When antifluorite lithia is calculated with PET-MAD-S 1.6 (machine-learned potential), the volume of the conventional unit cell is 95.59 Å³ and the number of formula units Z is 4.
When cubic Pr3InO (#221) is calculated with DFT (PBE), the conventional cell volume is 127.9 Å³ and the number of formula units Z is 1.